Calculated properties

compound, symmetry, case, functional, result
Cr(SO4)F, C2/c, calculated at 300 K, r2SCAN+U, frequency at 50% cumulative lattice thermal conductivity 74 1/cm; frequency at 90% cumulative lattice thermal conductivity 326 1/cm
Sr2Bi2O2Se3, C2/m, "N on Se's site, site 2a at 0 0 0, in the growth that favours it most", r2SCAN with HSE06 band edges, "formation energy (charge +1, Fermi level at VBM) 3.45 eV; formation energy (charge -1, Fermi level at VBM) 3.71 eV"
YScTeO6, P-31c, -, r2SCAN, ∂E_g/∂p 28.3 meV/GPa; computed slope of E_g versus the natural logarithm of volume -4.08 eV; computed derivative of the smallest direct gap with respect to ln V -4.08 eV; bulk modulus (K) 144 GPa
MgWPd6, P4/mmm, -, r2SCAN, DOS(E_F) 0.31 per eV per atom
briartite (Cu2FeGeS4), -, -, r2SCAN, 11 component of the elastic stiffness tensor in Voigt notation 110 GPa; 12 component of the elastic stiffness tensor in Voigt notation 74.7 GPa; 13 component of the elastic stiffness tensor in Voigt notation 66.0 GPa; 33 component of the elastic stiffness tensor in Voigt notation 109 GPa; 44 component of the elastic stiffness tensor in Voigt notation 46.6 GPa; 66 component of the elastic stiffness tensor in Voigt notation 53.2 GPa
potassamide (KNH2), P2_1/m, -, r2SCAN+rVV10, NN N–H separation 1.02 Å; NN K–N separation 2.78 Å
Rh3Co, Pm-3m, -, PBEsol+SOC, net magnetic moment μ 0.7 μ_B/atom
Rb4La3CeSe8, R-3m, -, r2SCAN+rVV10, vibrational free energy at 50 K 19 meV per atom; vibrational free energy at 100 K 12 meV per atom; vibrational free energy at 200 K -16 meV per atom; vibrational free energy at 298 K -56 meV per atom; vibrational free energy at 600 K -223 meV per atom; vibrational free energy at 1000 K -504 meV per atom